Calculated properties

| compound | symmetry | functional | result |
|---|---|---|---|
| Hg3Al3Sb3SO2 | Cm | HSEsol | volume of the unit cell 629.6 Å³; number of formula units Z 2 |
| hexagonal SrMgGa<sub>4</sub> | P-6m2 | PET-OMat-S (machine-learned potential) | cell volume 130.9 Å³; number of atoms in the cell 6; volume per atom 21.81 Å³ |
| Ba2ZrFeO6 | Fm-3m | BEEF-vdW | cell volume 555.0 Å³; number of atoms in the cell 40 |
| La2MgNi4Ge3 | P-4m2 | r²SCAN | unit cell volume (Z = 1) 174.4 Å³; volume per atom 17.44 Å³ |
| ZnPbSeTe | P3m1 | SevenNet-l3i5 (machine-learned potential) | cell volume 407.7 Å³; number of atoms in the cell 12 |
| tetragonal MnPd<sub>2</sub>PtNi<sub>4</sub> | P4/mmm | SevenNet-l3i5 (machine-learned potential) | unit cell volume (Z = 1) 103.1 Å³ |
| monoclinic Tl<sub>4</sub>ScIn<sub>3</sub>S<sub>8</sub> | Cc | r²SCAN | volume of the conventional unit cell 1815 Å³; number of atoms in the cell 64; volume per atom 28.36 Å³ |
| monoclinic TiNb<sub>5</sub>C<sub>4</sub> | C2/m | r²SCAN | unit-cell volume (Z = 2) 257.2 Å³ |
| rhombohedral Sc<sub>2</sub>O<sub>3</sub> (scandium oxide) | R-3c | r²SCAN+rVV10 | cell volume V (hexagonal axes) 347.9 Å³; number of formula units Z 6; volume per atom 11.60 Å³ |
| post-spinel NaMn<sub>2</sub>O<sub>4</sub> | - | r²SCAN | unit-cell volume (28 atoms) 280.8 Å³ |
| tetragonal Ba<sub>7</sub>Ru<sub>8</sub>Ga<sub>24</sub> | P4/mmm | r²SCAN | unit cell volume (Z = 1) 894.3 Å³ |
| PbSb2O6-type SrSb2O6 | P-31m | PBEsol | cell volume 131.2 Å³; number of atoms in the cell 9; volume per atom 14.58 Å³ |
| trigonal Sc<sub>3</sub>Ag<sub>3</sub>TeSe<sub>5</sub> | P31m | r²SCAN | volume of the unit cell 271.4 Å³; number of formula units Z 1 |
| monoclinic In<sub>6</sub>P<sub>5</sub>As | Cm | PET-OMAD-S (machine-learned potential) | volume of the conventional unit cell (24 atoms) 620.7 Å³ |
| Mn3N | P-6m2 | MACE-MPA-0 (machine-learned potential) | cell volume V 39.61 Å³; number of formula units Z 1 |
| cubic Co<sub>2</sub>P (dicobalt phosphide) | Fm-3m | PBEsol | cell volume V (12 atoms) 132.2 Å³ |
| monoclinic InGaS<sub>2</sub> | Cm | r²SCAN+rVV10 | cell volume V 177.1 Å³; number of atoms in the cell 8 |
| Li4Ti11B6O12 | P31m | r²SCAN | volume of the unit cell 296.7 Å³; number of atoms in the cell 33; volume per atom 8.990 Å³ |
| tetragonal LaCoAl<sub>5</sub> | P4/mmm | r²SCAN+rVV10 | volume of the unit cell (7 atoms) 128.1 Å³ |
| delta′-LiAl<sub>3</sub> | - | PBE | unit cell volume (Z = 1) 65.08 Å³ |
| hcp indium | - | PBEsol | unit-cell volume (2 atoms) 51.27 Å³ |
| ScRu4Sn6 | I-42m | PET-OMAD-S (machine-learned potential) | cell volume (22 atoms) 447.1 Å³; volume per atom 20.32 Å³ |
| cubic CsLi<sub>2</sub>Sb | Fm-3m | SCAN | unit cell volume (Z = 4) 453.0 Å³ |
| Ge2Te3 | P-31m | vdW-DF-cx | conventional cell volume 286.2 Å³; number of formula units Z 2; volume per atom 28.62 Å³ |